{"formula": "TiPtSn(110) [F-43m]/BiInO3(010) [Pna21] heterostructure", "xc": "r2SCAN+rVV10 with HSE06 band edges", "valence band offset Ev(TiPtSn) − Ev(BiInO3) [eV]": 1.72}
{"formula": "LaYO3(100) [Pnma]/CuAlTe2(110) [I-42d] heterostructure", "xc": "r2SCAN+rVV10 with HSE06 band edges", "valence band offset Ev(LaYO3) − Ev(CuAlTe2) [eV]": -2.63, "conduction band offset Ec(LaYO3) − Ec(CuAlTe2) [eV]": 1.61}
{"formula": "RuAl2(101) [Fddd]/TlF(100) [Pbcm] heterostructure", "xc": "r2SCAN+rVV10 with HSE06 band edges", "valence band offset Ev(RuAl2) − Ev(TlF) [eV]": 2.75, "conduction band offset Ec(RuAl2) − Ec(TlF) [eV]": -0.15}
{"formula": "CdTe(110) [F-43m]/InGaSb2(100) [P-4m2] [zincblende (110)] heterostructure, lattice match 3", "xc": "r2SCAN+rVV10 with HSE06 band edges", "remark": "this method missed its lab check", "valence band offset Ev(CdTe) − Ev(InGaSb2) [eV]": -0.83, "conduction band offset Ec(CdTe) − Ec(InGaSb2) [eV]": 0.35}
{"formula": "I4/mmm BaO2(001) on I-4 Cu2ZnSnS4(001), fit 2", "xc": "r2SCAN+rVV10 with HSE06 band edges", "valence band offset Ev(BaO2) − Ev(Cu2ZnSnS4) [eV]": -1.35, "conduction band offset Ec(BaO2) − Ec(Cu2ZnSnS4) [eV]": 1.17}
{"formula": "ZnGeN2(010) [Pna21]/InGa3N4(010) [Cm] [wurtzite (11-20)] heterostructure", "xc": "r2SCAN+rVV10 with HSE06 band edges", "valence band offset Ev(ZnGeN2) − Ev(InGa3N4) [eV]": -0.42, "conduction band offset Ec(ZnGeN2) − Ec(InGa3N4) [eV]": 0.66}
{"formula": "P42/nmc HfO2(001) on Fm-3m ScN(100)", "xc": "r2SCAN+rVV10 with HSE06 band edges", "valence band offset Ev(HfO2) − Ev(ScN) [eV]": -3.01, "conduction band offset Ec(HfO2) − Ec(ScN) [eV]": 2.37}
{"formula": "Cu2GeSe3(010) [Cc]/AlSb(110) [F-43m] heterostructure", "xc": "r2SCAN+rVV10 with HSE06 band edges", "valence band offset Ev(Cu2GeSe3) − Ev(AlSb) [eV]": 0.29, "conduction band offset Ec(Cu2GeSe3) − Ec(AlSb) [eV]": -0.78}
{"formula": "InGaAs2(100) [P-4m2] [zincblende (110)]/CdCN2(01-12) [R-3m] heterostructure", "xc": "r2SCAN+rVV10 with HSE06 band edges", "valence band offset Ev(InGaAs2) − Ev(CdCN2) [eV]": 1.50, "conduction band offset Ec(InGaAs2) − Ec(CdCN2) [eV]": -1.54}
{"formula": "Cu2MgSiS4(110) [Pmn21]/ScAlN2(100) [Pmc21] [wurtzite (11-20)] heterostructure", "xc": "r2SCAN+rVV10 with HSE06 band edges", "valence band offset Ev(Cu2MgSiS4) − Ev(ScAlN2) [eV]": 2.13, "conduction band offset Ec(Cu2MgSiS4) − Ec(ScAlN2) [eV]": 1.02}
{"formula": "P-4m2 InGaP2(100) [zincblende (110)] on Fd-3m Si(110), fit 3", "xc": "r2SCAN+rVV10 with HSE06 band edges", "valence band offset Ev(InGaP2) − Ev(Si) [eV]": -0.169, "conduction band offset Ec(InGaP2) − Ec(Si) [eV]": 0.496}
{"formula": "YPO4(100) [I41/amd]/Ge2As2Te5(0001) [P-3m1] heterostructure", "xc": "r2SCAN+rVV10 with HSE06 band edges", "valence band offset Ev(YPO4) − Ev(Ge2As2Te5) [eV]": -3.90, "conduction band offset Ec(YPO4) − Ec(Ge2As2Te5) [eV]": 3.52}
{"formula": "Rb2O(110) [Fm-3m]/CuInS2(110) [I-42d] heterostructure", "xc": "r2SCAN+rVV10 with HSE06 band edges", "valence band offset Ev(Rb2O) − Ev(CuInS2) [eV]": 0.623, "conduction band offset Ec(Rb2O) − Ec(CuInS2) [eV]": 2.18}
{"formula": "Pnma MoO3(100) on F-43m AlAs(110)", "xc": "r2SCAN+rVV10 with HSE06 band edges", "valence band offset Ev(MoO3) − Ev(AlAs) [eV]": -2.83, "conduction band offset Ec(MoO3) − Ec(AlAs) [eV]": -1.61}
{"formula": "Zn2PN3(100) [Cmc21]/HfZrO4(10-2) [P21] [ferroelectric hafnia (210)] heterostructure", "xc": "r2SCAN+rVV10 with HSE06 band edges", "valence band offset Ev(Zn2PN3) − Ev(HfZrO4) [eV]": 1.62, "conduction band offset Ec(Zn2PN3) − Ec(HfZrO4) [eV]": 0.11}
{"formula": "ZnTe(110) [F-43m]/CuI(110) [F-43m] heterostructure", "xc": "r2SCAN+rVV10", "remark": "not checked against measurements", "valence band offset Ev(ZnTe) − Ev(CuI) [eV]": -0.40, "conduction band offset Ec(ZnTe) − Ec(CuI) [eV]": -0.35}
{"formula": "F-43m BeTe(100) on I-42d ZnGeAs2(100), fit 2", "xc": "r2SCAN+rVV10 with dielectric-dependent hybrid r2SCAN band edges", "remark": "not checked against measurements", "valence band offset Ev(BeTe) − Ev(ZnGeAs2) [eV]": -0.20, "conduction band offset Ec(BeTe) − Ec(ZnGeAs2) [eV]": 1.55}
{"formula": "GaAs(111)B [F-43m]/InP(111)A [F-43m] heterostructure, lattice match 3", "expt.": "the interface of InP with GaAs: conduction band offset = 0.43 eV (in size)", "xc": "r2SCAN+rVV10 with HSE06 band edges", "remark": "not checked against measurements", "valence band offset Ev(GaAs) − Ev(InP) [eV]": 0.44, "conduction band offset Ec(GaAs) − Ec(InP) [eV]": 0.36}
{"formula": "PbS(100) [Fm-3m]/InSe(0001) [P-6m2] heterostructure, lattice match 2", "xc": "r2SCAN+rVV10 with HSE06 band edges", "valence band offset Ev(PbS) − Ev(InSe) [eV]": 1.26, "conduction band offset Ec(PbS) − Ec(InSe) [eV]": 0.601}
{"formula": "Cu3PSe4(110) [Pmn21]/K2PdCl4(111) [P4/mmm] heterostructure", "xc": "r2SCAN+rVV10 with HSE06 band edges", "valence band offset Ev(Cu3PSe4) − Ev(K2PdCl4) [eV]": 2.08, "conduction band offset Ec(Cu3PSe4) − Ec(K2PdCl4) [eV]": 0.107}
{"formula": "Pb2ZrTiO6(100) [I4mm] [perovskite (110)]/LiZnN(110) [F-43m] heterostructure", "xc": "r2SCAN+rVV10 with HSE06 band edges", "valence band offset Ev(Pb2ZrTiO6) − Ev(LiZnN) [eV]": -1.65}
{"formula": "P-1 CaGe2O5(010) on Fm-3m K2Pt(111)", "xc": "r2SCAN+rVV10 with HSE06 band edges", "valence band offset Ev(CaGe2O5) − Ev(K2Pt) [eV]": -3.81, "conduction band offset Ec(CaGe2O5) − Ec(K2Pt) [eV]": -0.97}
{"formula": "GeS(001) [Pnma]/Ge(111) [Fd-3m] heterostructure", "xc": "r2SCAN+rVV10 with HSE06 band edges", "valence band offset Ev(GeS) − Ev(Ge) [eV]": -1.03, "conduction band offset Ec(GeS) − Ec(Ge) [eV]": -0.02}
{"formula": "P-4m2 HgCdTe2(100) [zincblende (110)] on P-4m2 AlInP2(112) [zincblende (110)]", "xc": "r2SCAN+rVV10 with HSE06 band edges", "valence band offset Ev(HgCdTe2) − Ev(AlInP2) [eV]": 0.574, "conduction band offset Ec(HgCdTe2) − Ec(AlInP2) [eV]": -1.18}
{"formula": "CaO(100) [Fm-3m]/CaMg2Bi2(0001) [P-3m1] heterostructure", "xc": "r2SCAN+rVV10 with HSE06 band edges", "valence band offset Ev(CaO) − Ev(CaMg2Bi2) [eV]": -3.44, "conduction band offset Ec(CaO) − Ec(CaMg2Bi2) [eV]": 1.30}
{"formula": "P42/mnm GeO2(100) on F-43m CdTe(110)", "xc": "r2SCAN+rVV10 with HSE06 band edges", "valence band offset Ev(GeO2) − Ev(CdTe) [eV]": -3.76, "conduction band offset Ec(GeO2) − Ec(CdTe) [eV]": -1.31}
{"formula": "F-43m BAs(110) on R-3m CuRhO2(10-14)", "xc": "r2SCAN+rVV10 with HSE06 band edges", "valence band offset Ev(BAs) − Ev(CuRhO2) [eV]": 0.72}
{"formula": "AlInP2(112) [P-4m2] [zincblende (110)]/InGaAs2(100) [P-4m2] [zincblende (110)] heterostructure, lattice match 4", "xc": "r2SCAN+rVV10", "remark": "not checked against measurements", "valence band offset Ev(AlInP2) − Ev(InGaAs2) [eV]": -0.77, "conduction band offset Ec(AlInP2) − Ec(InGaAs2) [eV]": 0.80}
{"formula": "ZnSnP2(110) [I-42d]/InGaP2(112) [P-4m2] [zincblende (110)] heterostructure, lattice match 3", "xc": "r2SCAN+rVV10 with dielectric-dependent hybrid r2SCAN band edges", "remark": "not checked against measurements", "valence band offset Ev(ZnSnP2) − Ev(InGaP2) [eV]": 0.08, "conduction band offset Ec(ZnSnP2) − Ec(InGaP2) [eV]": -0.04}
{"formula": "Pnma Ca2Ge(011) on F-43m CuI(110)", "xc": "r2SCAN+rVV10 with HSE06 band edges", "valence band offset Ev(Ca2Ge) − Ev(CuI) [eV]": 1.33, "conduction band offset Ec(Ca2Ge) − Ec(CuI) [eV]": -0.528}
{"formula": "R-3m RbNdS2(10-11) on Fd-3m Si(100), fit 2", "xc": "r2SCAN+rVV10 with HSE06 band edges", "remark": "4f levels left out", "valence band offset Ev(RbNdS2) − Ev(Si) [eV]": -1.63, "conduction band offset Ec(RbNdS2) − Ec(Si) [eV]": 0.327}
{"formula": "HfZrO4(101) [P-1] [baddeleyite (-101)]/CaMg2N2(10-11) [P-3m1] heterostructure", "xc": "r2SCAN+rVV10 with HSE06 band edges", "valence band offset Ev(HfZrO4) − Ev(CaMg2N2) [eV]": -2.82, "conduction band offset Ec(HfZrO4) − Ec(CaMg2N2) [eV]": -0.76}